DFT results

Compound; Space group; System; Theory; Remark; Result
Sc6PdAl5; Cmmm; -; r2SCAN; -; "absorption of a small sphere in water (400 to 700 nm) 16 μm²/μm³; absorption of a small sphere in water (700 to 1350 nm) 4.6 μm²/μm³"
Sr3FeN3; Cmcm; -; r2SCAN; -; "nearest neighbours (Fe–N) 1.81 Å; nearest neighbours (Sr–N) 2.48 Å"
La6InGa; P4/mmm; -; r2SCAN; -; "reflectance (450 nm) 65 %; reflectance (550 nm) 69 %; reflectance (633 nm) 68 %; reflectance (650 nm) 67 %"
AgPtAsS2(010) slab; Cmc21; terminated by Ag over S; r2SCAN; -; surface energy 0.56 J/m²
L21 MnFe2Si; -; Co(Si), substituted fraction x = 1/8; PBEsol; -; "lattice constant a 5.522 Å; mean distance from the doped site to its 8 nearest neighbours 2.410 Å; change in volume per atom 0.100 %"
Sr2Sn2Bi; P4/mbm; -; r²SCAN+rVV10; -; "wavelength (dip in reflectance) 410 nm; reflectance (dip in reflectance) 45 %"
TiZr2TaSe8; P2/m; -; r²SCAN+D3(BJ); -; "density 6.092 g/cm³; mean distance to the nearest neighbour 2.630 Å; lattice constant a 6.329 Å; lattice constant b 3.653 Å; lattice constant c 12.30 Å; β of the conventional cell 90.05 °"
Ag2Hf(PO4)2; P-3; electrons; HSE06 + SOC; -; "Seebeck coefficient at 600 K (doping 1e+18 per cm³) -516 μV/K; Seebeck coefficient at 600 K (doping 1e+19 per cm³) -320 μV/K; Seebeck coefficient at 600 K (doping 1e+20 per cm³) -142 μV/K"
Ca2MnSnCl8; P2/m; -; r²SCAN+U+rVV10 shifted to the HSE06 gap; -; "refractive index at long wavelengths 1.85; electronic permittivity 3.43; refractive index at 589 nm 1.90; birefringence at long wavelengths 0.067; birefringence at 589 nm 0.074; Abbe number 24"
CeHgBr6; P-31m; -; r²SCAN+rVV10; -; calculated band gap 1.22 eV
CsPdCl3; Pm-3m; -; r²SCAN+rVV10 shifted to the HSE06 gap; -; "direct absorption at 589 nm 0.00 per μm; efficiency of an ideal solar cell 0.5 μm thick by direct absorption 11.0 %"
PbSi3CGe3; Pmm2; -; HISS+SOC; doubtful; calculated band gap 0.78 eV
Hf3AlN; Cmcm; -; r2SCAN; -; "thermal expansion at 300 K (a) 4.2 ppm/K; thermal expansion at 300 K (b) 9.6 ppm/K; thermal expansion at 300 K (c) 6.8 ppm/K"
CsPuCO5; P63/mmc; -; HSE06; -; calculated band gap 4.45 eV
Y2Au3Zn4Ga; P-4m2; -; r2SCAN; -; "interband ε2 (3 eV) 10; interband ε2 (5 eV) 7.0"
FrSc(SeO4)2; P-3; Fr(i), Δμ from equilibrium with the host's decomposition products; r²SCAN with HSE06 band edges; -; "formation energy with Fermi level at valence band top (charge +1) -1.42 eV; formation energy with Fermi level at valence band top (charge 0) 3.10 eV; formation energy with Fermi level at valence band top (charge -1) 7.17 eV"
Ti2FeNiSb2; R3m; -; r²SCAN + SOC; The undoped crystal's own electrons and holes change the coefficient by 10 μV/K or more up to 10¹⁹ per cm³ at 900 K, and the second set's often at heavier doping and lower temperature too. Those values hang on the gap, and on giving electrons and holes the same relaxation time. HSE06 gives these bands a gap of 1.50 eV; "undoped carriers of each sign (600 K) 2.4e+16 per cm³; undoped carriers of each sign (900 K) 1.8e+18 per cm³"
(NH4)2NaRh(NO2)6; Fm-3; -; HSE06; -; calculated band gap 4.48 eV
CuGaSTe; I212121; -; r2SCAN; -; calculated band gap 0.68 eV
P4/nmm ZrSiS(001) on Fm-3m Ac(100); -; -; r²SCAN+rVV10; -; "work of separation 1.49 J/m²; shortest distance across 2.98 Å; contact potential 2.23 eV"
CsBa2PaS5; Immm; -; r²SCAN+rVV10; -; "energy above hull 1 meV/atom; cohesive energy 5.17 eV/atom; density 4.49 g/cm³; formation energy with spin-orbit coupling -2.129 eV/atom"
C28H20Cl6FeN4; P-1; -; HSE06; -; calculated band gap 3.12 eV
CuMn4GaSe8; F-43m; -; r2SCAN; -; "magnetisation 0.62 T; spin polarisation at Fermi level 96 %"
MgTiTeO6; P-31c; -; r2SCAN; -; "rms displacement at 298 K (O, c) 0.076 Å; rms displacement at 298 K (O, perpendicular to c) 0.074 Å"
TiMoSe4; Cm; sheet, 1L; LDA; -; cleavage energy 0.31 J/m²
BaAu2SiSeS3; P1; -; r²SCAN+rVV10 and r²SCAN; signs depend on the cell's orientation; "piezoelectric stress coefficient (e31) -0.04 C/m²; piezoelectric stress coefficient (e32) 0.02 C/m²; piezoelectric stress coefficient (e33) 0.01 C/m²; piezoelectric stress coefficient (e34) 0.01 C/m²; piezoelectric stress coefficient (e35) -0.17 C/m²; piezoelectric stress coefficient (e36) -0.03 C/m²"
VCoSi; F-43m; -; LDA; -; calculated band gap 0.51 eV
TiPtPd2; Cmcm; -; SevenNet-0 (machine-learned potential); -; "shear modulus (Hill average) 34.85 GPa; Young's modulus (Hill average) 98.13 GPa; Poisson's ratio (Hill average) 0.408; longitudinal speed of sound in a polycrystal 4.255 km/s; transverse speed of sound in a polycrystal 1.678 km/s; elastic Debye temperature 228.1 K"
Cd5NiO6; C2/m; -; AM05; -; net magnetic moment 0.17 μB per atom
La5InS8; I-4; T/K = 600; r2SCAN; -; "lattice thermal conductivity 0.71 W/(m K); isotopically pure lattice thermal conductivity 0.71 W/(m K); lattice thermal conductivity in 100 nm grains 0.65 W/(m K); lattice thermal diffusivity 0.43 mm²/s; isochoric heat capacity 1.67 MJ/(m³ K); heat capacity weighted anharmonic linewidth percent of frequency 7.5"
K3LaTe2O9; P63/mmc; -; r2SCAN; -; "mean Bader charge (K) 0.87 e; mean Bader charge (La) 2.24 e; mean Bader charge (Te) 3.37 e; mean Bader charge (O) -1.29 e"
defect chalcopyrite HgAl2Se4; I-4; -; HSE06; -; "calculated least direct gap 2.46 eV; calculated band gap with spin-orbit coupling 2.32 eV"